First-principles data

With r2SCAN+rVV10, we obtain for InTe in R3m a theoretical Kane energy EP of the lowest direct interband transition of 3.06 eV.
With r2SCAN, we obtain for GaO (gallium monoxide) in P42/m a theoretical Kane energy EP of the lowest direct interband transition of 7.35 eV.
With r2SCAN+U, we obtain for Rh2Cr3O12 in Pbcn a theoretical Kane energy EP of the lowest direct interband transition of 0.00 eV, a theoretical absorption onset relative to the band gap of 0.34 eV, a birefringence value (Δn) at λ = 589 nm of 0.505 and a n at 589 nm of 3.03.
Calculations on Ge2O3Se in C2 with r2SCAN yield a theoretical Kane energy EP of the lowest direct interband transition of 0.74 eV.
With r2SCAN, we obtain for BeMgSe2 in I-42d a theoretical Kane energy EP of the lowest direct interband transition of 0.00 eV.
With r2SCAN, we obtain for ZnAl3ZrN5 in R3m (gap: HSE06, wavelength: 589, thickness: 500) a theoretical Kane energy EP of the lowest direct interband transition of 1.42 eV.